Simulation summary

- triclinic Co3P2O8 in #2: MACE-MPA-0 (machine-learned potential) conventional cell volume (Z = 1) 154.4 Å³
- monoclinic boron sulfide: HSE06+D3 conventional cell volume (40 atoms) 764.4 Å³, volume per atom 19.11 Å³
- tetragonal In2S3 (indium sulfide) in #109: PET-OMat-S+D3(BJ) (machine-learned potential) conventional cell volume (Z = 4) 595.8 Å³
- Sn2TeS in P4/mmm: DFT (PBE) conventional cell volume 118.6 Å³, number of formula units Z 1
- triclinic RhAgF6 in #2: DFT (r2SCAN) conventional cell volume 107.6 Å³, number of atoms in the cell 8, volume per atom 13.45 Å³
- tetragonal CrTa2 in #139: MS-PBEl conventional cell volume (6 atoms) 93.73 Å³, volume per atom 15.62 Å³
- SrHgOTe in Cmcm: DFT (PBE) conventional cell volume 469.8 Å³, number of formula units Z 4
- tetragonal Ga4P2AsSb in #82: DFT (PBEsol) conventional cell volume 361.6 Å³, number of formula units Z 2, volume per atom 22.60 Å³
- rhombohedral InKO2 in #166: optB88-vdW conventional cell volume (hexagonal axes) 179.0 Å³, number of formula units Z 3
- rutile zinc fluoride in #136: DFT (PBE) conventional cell volume (6 atoms) 73.06 Å³, volume per atom 12.18 Å³
- orpiment (arsenic trisulfide) in #14: r2SCAN+D3(BJ) conventional cell volume 470.2 Å³, number of formula units Z 4
- tetragonal ScGeSbTe4 in #119: DFT (LDA) conventional cell volume (14 atoms) 404.3 Å³
- monoclinic RhBi2S4Br in #12: r2SCAN+D3 conventional cell volume 381.6 Å³, number of formula units Z 2, volume per atom 23.85 Å³
- tetragonal GaFe2PrSb in #107: DFT (LDA) (remark: doubtful) conventional cell volume (Z = 2) 176.1 Å³, volume per atom 17.61 Å³
- antifluorite diberyllium boride in #225: DFT (PBE) conventional cell volume 95.48 Å³, number of formula units Z 4
- hexagonal Nb2S3 in #182: DFT (r2SCAN) conventional cell volume 371.6 Å³, number of formula units Z 4, volume per atom 18.58 Å³